crystal	space group	case	theory	max. principal RI (λ = 532 nm)
ZnGa2GeN4	I-42m	gap: G0W0, wavelength: 532, height: 106	r2SCAN with the gap of G0W0@r2SCAN, with independent particles	2.31